{"compound": "scheelite-type yttrium vanadate", "method": "r²SCAN", "volume of the unit cell [Å³]": 283.8, "number of formula units Z": 4, "volume per atom [Å³]": 11.83}
{"compound": "Zr2N2Se", "space_group": "P63/mmc", "method": "r²SCAN", "cell volume [Å³]": 153.2, "number of formula units Z": 2, "volume per atom [Å³]": 15.32}
{"compound": "rhombohedral WPd4", "space_group": "R-3m", "method": "PBEsol", "unit cell volume (hexagonal axes, Z = 3) [Å³]": 221.0}
{"compound": "AlB2-type zirconium boride", "method": "PBEsol", "unit-cell volume (Z = 1) [Å³]": 30.27}